First-principles data

1. AgBa3SbO6 (space group No. 167): r2SCAN elastic constant (C11) 150 GPa, elastic constant (C12) 73.7 GPa, elastic constant (C13) 54.4 GPa, elastic constant (C33) 188 GPa, elastic constant (C44) 29.5 GPa, elastic constant (C14) -7.9 GPa
2. Ni3PtSi4 (space group Pmm2): r2SCAN elastic constant (C44) 114 GPa, elastic constant (C55) 120 GPa, elastic constant (C66) 115 GPa
3. AlW5V6 (space group No. 71): r2SCAN elastic constant (C44) 75.1 GPa, elastic constant (C55) 107 GPa, elastic constant (C66) 71.8 GPa
4. Ir6CoMn (space group No. 123): r2SCAN elastic constant (C11) 560 GPa, elastic constant (C12) 123 GPa, elastic constant (C13) 213 GPa, elastic constant (C33) 480 GPa, elastic constant (C44) 223 GPa, elastic constant (C66) 131 GPa
5. Mo2Te3Se (space group P3m1): r²SCAN+rVV10 elastic constant (C11) 141 GPa, elastic constant (C12) 34.3 GPa, elastic constant (C13) 11.7 GPa, elastic constant (C33) 45.9 GPa, elastic constant (C44) 17.5 GPa, elastic constant (C14) 0.1 GPa
6. Ir2Ca3Ge4 (space group No. 12): r2SCAN elastic constant (C46) -1.1 GPa
7. ScCu2YTe4 (space group No. 10): r²SCAN+rVV10 elastic constant (C46) 9.3 GPa
8. Al2La4O9 (space group No. 14): r2SCAN elastic constant (C11) 206 GPa, elastic constant (C12) 92.1 GPa, elastic constant (C13) 78.0 GPa, elastic constant (C22) 203 GPa, elastic constant (C23) 82.7 GPa, elastic constant (C33) 161 GPa
9. GaInO3 (space group No. 148): r2SCAN elastic constant (C15) 21.6 GPa
10. TbSO5H (space group No. 14): r2SCAN elastic constant (C11) 154 GPa, elastic constant (C12) 55.3 GPa, elastic constant (C13) 57.7 GPa, elastic constant (C22) 95.0 GPa, elastic constant (C23) 25.7 GPa, elastic constant (C33) 144 GPa
11. Zn2RhY3 (space group No. 65): r2SCAN elastic constant (C11) 133 GPa, elastic constant (C12) 49.2 GPa, elastic constant (C13) 54.6 GPa, elastic constant (C22) 136 GPa, elastic constant (C23) 55.9 GPa, elastic constant (C33) 117 GPa
12. Cu2ScLaSi2 (space group No. 164): r2SCAN elastic constant (C11) 213 GPa, elastic constant (C12) 54.5 GPa, elastic constant (C13) 63.9 GPa, elastic constant (C33) 131 GPa, elastic constant (C44) 65.5 GPa, elastic constant (C14) 14.3 GPa
13. MnMgF6 (space group No. 148): r²SCAN+U elastic constant (C11) 70.8 GPa, elastic constant (C12) -15.5 GPa, elastic constant (C13) 29.0 GPa, elastic constant (C33) 108 GPa, elastic constant (C44) 57.1 GPa, elastic constant (C14) -24.6 GPa
14. Ag3Pd5 (space group No. 69): r2SCAN elastic constant (C44) 68.2 GPa, elastic constant (C55) 24.6 GPa, elastic constant (C66) 68.1 GPa
15. Nb6VAl (space group Pm-3): r2SCAN elastic constant (C11) 276 GPa, elastic constant (C12) 114 GPa, elastic constant (C44) 58.4 GPa
16. Zr8FeRh3 (space group C222): r2SCAN elastic constant (C44) 9.2 GPa, elastic constant (C55) 17.2 GPa, elastic constant (C66) 8.2 GPa
17. SnSr2S5 (space group No. 18): r2SCAN elastic constant (C44) 36.7 GPa, elastic constant (C55) 31.2 GPa, elastic constant (C66) 25.1 GPa
18. C12H6N4 (space group P-1): r²SCAN+rVV10 elastic constant (C44) 9.3 GPa, elastic constant (C55) 9.9 GPa, elastic constant (C66) 3.3 GPa, elastic constant (C14) -1.4 GPa, elastic constant (C15) -1.3 GPa, elastic constant (C16) -0.7 GPa
19. PdCa2Ge3 (space group No. 191): r2SCAN elastic constant (C11) 172 GPa, elastic constant (C12) 61.1 GPa, elastic constant (C13) 23.2 GPa, elastic constant (C33) 86.0 GPa, elastic constant (C44) 29.8 GPa
20. In8FeLa2 (space group No. 123): r2SCAN elastic constant (C11) 102 GPa, elastic constant (C12) 29.8 GPa, elastic constant (C13) 37.9 GPa, elastic constant (C33) 106 GPa, elastic constant (C44) 31.2 GPa, elastic constant (C66) 36.4 GPa
21. CsEuPSe4 (space group P21/m): r²SCAN+rVV10 elastic constant (C11) 28.5 GPa, elastic constant (C12) 9.5 GPa, elastic constant (C13) 9.8 GPa, elastic constant (C22) 50.9 GPa, elastic constant (C23) 10.5 GPa, elastic constant (C33) 35.8 GPa
22. C7H14INaO6 (space group No. 20): r²SCAN+rVV10 elastic constant (C44) 5.4 GPa, elastic constant (C55) 8.1 GPa, elastic constant (C66) 3.9 GPa
23. SnS2C2N2 (space group No. 2): r²SCAN+rVV10 elastic constant (C44) 8.1 GPa, elastic constant (C55) 12.4 GPa, elastic constant (C66) 7.9 GPa, elastic constant (C14) 1.6 GPa, elastic constant (C15) -0.5 GPa, elastic constant (C16) 0.5 GPa
24. AgSeF5 (space group No. 9): r2SCAN elastic constant (C44) 4.2 GPa, elastic constant (C55) 9.5 GPa, elastic constant (C66) 4.5 GPa, elastic constant (C15) 7.8 GPa, elastic constant (C25) -0.2 GPa, elastic constant (C35) 1.9 GPa